DFT results

r²SCAN+U predicts that the lanthanum nickel manganese oxide La4NiMn3O12 in P-1 has a unit cell volume (Z = 2) of 476.8 Å³ and a volume per atom of 11.92 Å³.
HSE06 predicts that CsAg2P in I41/amd has a cell volume V (Z = 4) of 551.0 Å³.